tetragonal Rh₅Y₄Ca [#123] | r²SCAN | avg. Bader vol. (Ca) 13.1 Å^3 | avg. Bader vol. (Y) 14.4 Å^3 | avg. Bader vol. (Rh) 25.7 Å^3
monoclinic TaS₃ | r2SCAN+rVV10 | number of electrons in occupied 5d states per Ta atom 3.7 | number of electrons in occupied 3p states per S atom 4.3 | band center ε_3p − EF of occupied S states -4.37 eV
monoclinic Zn₂AuZr₂ [#12] | r²SCAN | Fermi-level DOS projected onto Zr 4d orbitals (per eV per Zr atom) 1.30 | Fermi-level DOS projected onto Au 5d orbitals (per eV per Au atom) 0.13 | Fermi-level DOS projected onto Zn 3d orbitals (per eV per Zn atom) 0.020
Zr7TaHg8 [C2/m], far pair | HSE06 (remark: doubtful: it includes the strain energy of another functional's geometry) | pair association energy (negative favors association) -0.035 eV